{"compound": "FeBiO4", "space_group": "P2/c, No. 13", "method": "r²SCAN+U", "magnetic moment [Bohr magnetons per atom]": 0.00}
{"compound": "Ti4Sr2O9F2", "space_group": "C2/m, No. 12", "method": "r²SCAN", "calculated bandgap energy [eV]": 3.05}
{"compound": "YbCd4O10B3", "space_group": "Cm, No. 8", "method": "r²SCAN", "energy above the convex hull [meV/atom]": 5, "cohesive energy [eV atom⁻¹]": 5.14, "D_calc [g/cm³]": 6.39, "energy of formation including the spin-orbit interaction [eV atom⁻¹]": -2.189}
{"compound": "NpLa3O4Cl4", "space_group": "P4mm, No. 99", "method": "r²SCAN+U", "La 5d electron count per atom (filled states)": 1.2, "lanthanum 5d band centre (filled states only, valence band top at zero) [eV]": -4.57, "La 4f electron count per atom (filled states)": 0.2, "lanthanum 4f band centre (filled states only, valence band top at zero) [eV]": -3.64, "Np 6d electron count per atom (filled states)": 1.2, "neptunium 6d band centre (filled states only, valence band top at zero) [eV]": -4.64}
{"compound": "AgInSe2O8", "space_group": "C2/m", "method": "r²SCAN", "mean Se–neighbor distance (4 nearest neighbors) [angstrom]": 1.658}
{"compound": "Al3B2P3As2", "space_group": "R3m", "method": "HSEsol", "min. optical phonon freq. at Γ (imag. as negative) [cm-1]": 67.28}
{"compound": "amorphous AlScOxNy (Al:Sc = 85:15, O:N = 50:50)", "method": "r²SCAN+rVV10", "remark": "a learned potential made the glass; this method failed its lab check; its conductivities tend to be low", "Allen–Feldman κ at 600 K [W m-1 K-1]": 1.71}
{"compound": "Rb3(B12H12)Cl", "space_group": "R-3m", "method": "r²SCAN", "electronic band gap at the r2SCAN level without SOC [eV]": 5.65}